| compound | symmetry | case | functional | result |
|---|---|---|---|---|
| omega-phase Nb | - | +3% uniaxial strain along [1-100] | r2SCAN | D(E) averaged from about 0.2 eV below to about 0.2 eV above E_F 0.962 states/eV per atom; mean carrier speed at the Fermi energy 4.650 10⁵ m/s; strain energy 9.317 meV/atom; tension-positive uniaxial stress 5.178 GPa |
| tetragonal AgCd2AlO4 | I-42m, No. 121 | samarium substitutional on cadmium, in equilibrium with the phases into which the crystal would decompose | r²SCAN with HSE06 band edges | formation energy with the Fermi level at midgap 0.41 eV |